Computed values

tetragonal LuZn2Al2 [I4/mmm, #139] by r²SCAN → magnetic moment 0.00 μB per formula unit
C15 LaCo2 by rMS-RPBEl (remark: another spin order may be lower) → net moment per formula unit 1.51 μB
monoclinic V2CdCl6 [C2/m, #12] by r2SCAN+D3(BJ) (remark: not the ground state) → magnetic moment 6.00 μB per formula unit
cubic MnCoAs [F-43m, #216] by optB86b-vdW → net magnetic moment 3.0 μB/formula unit
NaB2VO6 [Pmn21] by r²SCAN → magnetic moment 0.00 μB/formula unit
tetragonal BaCeCo2O6 [P4/mmm, #123] by GGA-PBEsol (remark: doubtful; another spin order may be lower) → net moment 2.96 μB per formula unit
tetragonal LiMn2GeN [P4/mmm, #123] by r²SCAN → net magnetic moment 0.00 μB per formula unit
Li3CoAl9Si5 [P-62m] by GGA-PBE → magnetic moment per formula unit 0.00 μB
trigonal TiSiTe [P-3m1, #164] by optB86b-vdW → total spin moment 0.00 μB/formula unit
CsOsF6 [R-3m] by mBEEF (remark: other calculations of this phase find no net moment) → net magnetic moment 3.00 μB per formula unit
hexagonal NaHgP [P63mc, #186] by r²SCAN → total magnetic moment per formula unit 0.00 μB
TiCoPtZn [F-43m] by GGA-PBEsol (remark: not the ground state) → magnetic moment per formula unit 0.97 μB
orthorhombic TbCoSi2 [Cmcm, #63] by r²SCAN (remark: 4f moments left out) → magnetic moment 0.00 μB per formula unit
CaPt3Au2 [P6/mmm] by r²SCAN → magnetic moment 0.00 μB/formula unit
cubic PN2 [Pa-3, #205] by GGA-PBE → magnetic moment 0.00 μB/formula unit
tetragonal CsCu4Se3 [P4/mmm, #123] by r²SCAN → net magnetic moment 0.00 μB/formula unit
Co4Cu3Al7 [P3m1] by GGA-PBE (remark: another spin order may be lower) → total spin moment 3.15 μB/formula unit
hexagonal KHgP [P63/mmc, #194] by r2SCAN+rVV10 → magnetic moment 0.00 μB/formula unit
Cs2Sb2Fe2O7 [P-3m1] by PBE+U → magnetic moment per formula unit 0.00 μB
infinite-layer LaNiO2 by HSE06+D3 (remark: in its own antiferromagnetic order) → net magnetic moment 0.00 μB per formula unit
orthorhombic BPN2 [Pmn21, #31] by r²SCAN → total magnetic moment per formula unit 0.00 μB
orthorhombic NaBi3O4I2 [Amm2, #38] by r²SCAN → net moment per formula unit 0.00 μB
CaMnO3 [R-3] by r²SCAN → net magnetic moment per formula unit 0.00 μB
Pt5HgAs [P4/mmm] by r²SCAN → magnetic moment 0.00 μB/formula unit